Simulation summary

Calculations on Y3CuAl3Ge2 (space group P-62m, hexagonal) with DFT-PBEsol yield a unit cell volume (9 atoms) of 172.4 Å³ and a volume per atom of 19.15 Å³.

Calculations on KNaLiTlF6 (space group P21) with DFT-r2SCAN yield a volume of the conventional unit cell (20 atoms) of 288.8 Å³.

Calculations on HfZrN2 (space group P4/mmm) with DFT-PBE yield a unit cell volume (4 atoms) of 47.80 Å³.

With MEAM (force field), we obtain for FeMn4 (space group I4/m, tetragonal) (remark: not the ground state) a conventional cell volume (10 atoms) of 123.5 Å³.